DFT results

We ran SCAN on wurtzite GaSb (P63mc) and found that its unit-cell volume (4 atoms) is 114.5 Å³.
We ran r²SCAN+rVV10 on NaTe₆Zr₃ (P-31m, trigonal) and found that its unit-cell volume is 317.0 Å³, its number of formula units Z is 1 and its volume per atom is 31.70 Å³.
When STeTl (P2₁, monoclinic) is calculated with r²SCAN+rVV10, the unit-cell volume (Z = 4) is 379.8 Å³ and the volume per atom is 31.65 Å³.
When F₆In₂Si (P-3m1, trigonal) is calculated with r²SCAN+rVV10, the unit-cell volume (9 atoms) is 133.7 Å³.
We ran r²SCAN+rVV10 on ilmenite-type ZnSiO3 (R-3) and found that its unit-cell volume (hexagonal axes) is 266.9 Å³ and its number of atoms in the cell is 30.
When MoSi2-type AlAu₂ is calculated with PET-OMAD-S (machine-learned potential), the unit-cell volume (6 atoms) is 96.57 Å³.
We ran r2SCAN on As₃CuPb₂ (Cc, monoclinic) and found that its unit-cell volume (Z = 4) is 659.0 Å³.
When PtAg15 (P-6m2) is calculated with GFN1-xTB (tight binding), the unit-cell volume is 301.0 Å³, the number of formula units Z is 1 and the volume per atom is 18.81 Å³.
When Hf₅Zn (P-62m, hexagonal) is calculated with r2SCAN, the unit-cell volume is 125.8 Å³ and the number of formula units Z is 1.
When Laves phase Fe₃GeU₂ is calculated with r2SCAN, the unit-cell volume is 187.7 Å³ and the number of formula units Z is 2.
We ran Stillinger-Weber (force field) on mercuric sulfide (R3m, rhombohedral) and found that its unit-cell volume (hexagonal axes) is 753.8 Å³ and its number of formula units Z is 15.
When AlGaTe₃ (Cc, monoclinic) is calculated with PBEsol, the unit-cell volume is 616.0 Å³ and the number of formula units Z is 4.
We ran PBEsol on Hf2Au3Ga3 (Amm2) and found that its unit-cell volume is 277.6 Å³ and its number of atoms in the cell is 16.
We ran PBEsol on AgMgZr (P4/nmm, tetragonal) and found that its unit-cell volume (Z = 2) is 119.6 Å³.
We ran rSCAN on Li3SbS4 (I-43m) and found that its unit-cell volume (Z = 2) is 322.1 Å³.
When AgBi₂S₃Te (R-3m, rhombohedral) is calculated with r²SCAN+rVV10, the unit-cell volume (hexagonal axes) is 1144 Å³ and the number of formula units Z is 6.
When ilmenite-type zinc metagermanate is calculated with HSE03, the unit-cell volume (hexagonal axes, Z = 6) is 297.0 Å³ and the volume per atom is 9.901 Å³.
We ran PBEsol on BiCs₂Rb (Fm-3m, cubic) and found that its unit-cell volume (16 atoms) is 773.1 Å³ and its volume per atom is 48.32 Å³.
We ran r2SCAN on BiSnTl (P3m1, trigonal) and found that its unit-cell volume is 90.74 Å³ and its number of formula units Z is 1.
When AlAsGaSb (Pm, monoclinic) is calculated with LDA, the unit-cell volume is 200.6 Å³, the number of formula units Z is 2 and the volume per atom is 25.08 Å³.
When Sc4In4Te3Se5 (Cm) is calculated with PBEsol, the unit-cell volume is 839.8 Å³, the number of formula units Z is 2 and the volume per atom is 26.24 Å³.
When CoF₆Ga (R-3, rhombohedral) is calculated with PET-OMat-S (machine-learned potential), the unit-cell volume (hexagonal axes) is 299.7 Å³ and the number of formula units Z is 3.
We ran r2SCAN on LiPd2In (I4/mmm) and found that its unit-cell volume (Z = 2) is 124.0 Å³ and its volume per atom is 15.50 Å³.
When Sb₄Sn₃ (R-3m, rhombohedral) is calculated with r²SCAN+rVV10, the unit-cell volume (hexagonal axes, Z = 6) is 1227 Å³ and the volume per atom is 29.21 Å³.